Computed values

| formula | symmetry | method | electronic heat capacity coefficient [mJ/(mol K²)] |
|---|---|---|---|
| C3SiTaTi | Imm2 | PBEsol+DMFT | 3.828 |